{"compound": "Cd1 N6", "space_group": "C2", "system": "+1.2% uniaxial deformation along [100]", "method": "DFT (PBEsol)", "wavenumber of the lowest-lying optical phonon at the Brillouin zone centre (negative if imaginary) [cm-1]": 50.09, "average ε_∞": 3.463, "direction-averaged n(0)": 1.861}
{"compound": "Hg2 Rb2 Se1 Te2", "space_group": "C2/m", "method": "HSE06 hybrid DFT", "calculated direct band gap [eV]": 1.37, "calculated SOC-corrected band gap [eV]": 0.91, "calculated minimum direct band gap with spin-orbit coupling [eV]": 1.18}